Calculated properties

[PBEsol+DMFT] Cd₃Fe₄Ge in P4/mmm, no. 123, lattice parameters set to Fe₄Al₃Ge values: Sommerfeld coefficient = 123.28 mJ/(mol K²)